Compound	Symmetry	Method	Result
Ga2AlP3	C222	DFT (PBE)	cell volume V (Z = 4) 500.5 Å³
Br2GaOSc	Cmcm	r2SCAN+rVV10	unit cell volume 476.8 Å³; number of atoms in the cell 20
rock-salt ScS	Fm-3m	DFT (PBE)	volume of the unit cell 141.6 Å³; number of formula units Z 4
RuCoPtNi	Pmm2	PET-OMat-S (machine-learned potential)	cell volume V (4 atoms) 51.00 Å³